Computed values

(101) CaMnSb2 surface (P4/nmm), 4.0 Å film by HSE06 (remark: not the ground state; doubtful) => work function 3.89 eV
(0001) Zr2Co3Ga surface (P6_3/mmc) by the study of adsorption in the RPA (on RPBE's orbitals and structures) => energy of CO on one atom less that at its best other site, in the RPA 0.27 eV
Y2MgRhO6 (P21/c) by r²SCAN => volume 11.3 Å³/atom
Ca2ScInS4 (Cmmm), temperature: 300 by Boltzmann equation in PET-MAD, on a structure that the potential relaxed and DFT didn't => mean lattice thermal conductivity at 300 K by the Boltzmann equation in a learned potential 3.43 W/(m K), lattice thermal conductivity in its best direction at 300 K by the Boltzmann equation in a learned potential 4.25 W/(m K), lattice thermal conductivity in its worst direction at 300 K by the Boltzmann equation in a learned potential 3.00 W/(m K), ratio of the best direction's lattice thermal conductivity to the worst's at 300 K by the Boltzmann equation in a learned potential 1.42, mean lattice thermal conductivity with one isotope of each element at 300 K by the Boltzmann equation in a learned potential 3.46 W/(m K), mean width of the phonons, as a share of their frequency, at 300 K by the Boltzmann equation in a learned potential 2.00 %
W(110) (Im-3m)/cubic LuS(100) by r2SCAN+rVV10 => work of separation 2.41 J/m², shortest distance across 2.66 Å, contact potential 2.53 eV
La2Pd2Bi (P4/mbm) by r2SCAN+rVV10 => electrons per atom (filled shells, La 5d) 2.0, band centre from the Fermi level (filled shells, La 5d) -2.48 eV, electrons per atom (filled shells, La 4f) 0.2, band centre from the Fermi level (filled shells, La 4f) -1.97 eV, electrons per atom (filled shells, Pd 4d) 9.3, band centre from the Fermi level (filled shells, Pd 4d) -3.30 eV
YSn3/InGaAs2(001) stack by r2SCAN with HSE06 band edges (remark: this method failed its lab check) => electron barrier -0.37 eV, hole barrier 0.89 eV
HgZnSe2 (Cm), electrons by HSE06 + SOC => Seebeck coefficient at 600 K (doping 1e+18 per cm³) -268 μV/K, Seebeck coefficient at 600 K (doping 1e+19 per cm³) -109 μV/K